DFT results

| formula | case | functional | remark | result |
|---|---|---|---|---|
| amorphous Si40N40O20 | C at an interstitial site, mean of the individual site values | HSE06 | this method missed its lab check in oxides; a learned potential made the glass; only 2 of 6 sites gave a value | vertical defect level above Ev, charge state 0 to +1 -0.12 eV; vertical (Franck–Condon) 0 → +1 transition level below the CBM 4.86 eV |
| amorphous Ti33.33O66.67 | C at an interstitial site, mean of the individual site values | HSE06 | this method missed its lab check; a learned potential made the glass; only 1 of 6 sites gave a value | vertical defect level above Ev, charge state +3 to +2 3.84 eV; vertical (Franck–Condon) +3 → +2 transition level below the CBM 0.43 eV |